First-principles data

Ba1 P3 [#12] was studied in DFT (r2SCAN), where its net magnetic moment equals 0.00 μB per formula unit. Rb2KMnCl5 [P4/mmm] was studied in r2SCAN+rVV10, where its net magnetic moment equals 0.00 μB per formula unit.